{"compound": "P4ON6", "space_group": "Pnnm", "system": "conduction electrons", "method": "r2SCAN + SOC", "Seebeck coefficient (1e+18 cm⁻³ doping, 600 K) [μV/K]": -643, "Seebeck coefficient (1e+19 cm⁻³ doping, 600 K) [μV/K]": -445, "Seebeck coefficient (1e+20 cm⁻³ doping, 600 K) [μV/K]": -250, "Seebeck coefficient (1e+21 cm⁻³ doping, 600 K) [μV/K]": -86}